First-principles data

## LaNiSi3 (I4mm)
DFT (r2SCAN) results
unit cell volume (Z = 2): 169.5 Å³

## rhombohedral NbFe (No. 166)
DFT (r2SCAN) results
unit cell volume (hexagonal axes): 1150 Å³
number of formula units Z: 39